{"formula": "YUSe4", "sg": "C2/m", "xc": "r2SCAN+rVV10", "unit cell volume [Å³]": 358.8, "number of atoms in the cell": 12}
{"formula": "TiCoCu2Al8", "sg": "P422", "xc": "SevenNet-0 (machine-learned potential)", "unit-cell volume (Z = 1) [Å³]": 180.8}
{"formula": "MgCd4Se2Te3", "sg": "I-4m2", "xc": "HISS", "unit cell volume [Å³]": 631.8, "number of formula units Z": 2}
{"formula": "LaFe2C2", "sg": "I4/mmm", "xc": "PET-OMat-S (machine-learned potential)", "conventional cell volume (Z = 2) [Å³]": 123.8, "volume per atom [Å³]": 12.38}
{"formula": "cadmium antimonide", "sg": "Pbca", "xc": "PBEsol", "volume of the conventional unit cell [Å³]": 453.9, "number of formula units Z": 8}
{"formula": "ZrPtIn", "sg": "F-43m", "xc": "PBEsol", "volume of the unit cell (Z = 4) [Å³]": 258.0}
{"formula": "Pd2InGa", "sg": "Fm-3m", "xc": "SevenNet-0 (machine-learned potential)", "unit cell volume [Å³]": 266.6, "number of atoms in the cell": 16}
{"formula": "CaCuNiTe3", "sg": "P4/nmm", "xc": "r2SCAN", "volume of the unit cell (12 atoms) [Å³]": 334.1}
{"formula": "Y4AsSb2Se", "sg": "P2/m", "xc": "LDA", "volume of the unit cell [Å³]": 201.5, "number of atoms in the cell": 8}
{"formula": "Sc4AlC2Pb", "sg": "P-6m2", "xc": "r2SCAN", "volume of the unit cell (Z = 1) [Å³]": 145.8}
{"formula": "Na5Al2OsO8", "sg": "C2/m", "xc": "r2SCAN", "volume of the unit cell (Z = 2) [Å³]": 329.9}
{"formula": "Hf2AuAl", "sg": "I4/mmm", "xc": "rSCAN", "volume of the unit cell (Z = 2) [Å³]": 149.0}
{"formula": "Cs3Bi2I6Cl3", "sg": "P-3m1", "xc": "r2SCAN0", "cell volume V [Å³]": 603.8, "number of formula units Z": 1, "volume per atom [Å³]": 43.13}
{"formula": "Ti4Co3Cu", "sg": "Pmmm", "xc": "r2SCAN", "unit-cell volume [Å³]": 109.0, "number of atoms in the cell": 8, "volume per atom [Å³]": 13.62}
{"formula": "Ca4Rh2NiPdZn2", "sg": "Cm", "xc": "HSE06", "unit cell volume (20 atoms) [Å³]": 408.5}
{"formula": "alpha-cristobalite silicon dioxide", "xc": "PBEsol", "unit cell volume [Å³]": 175.4, "number of formula units Z": 4}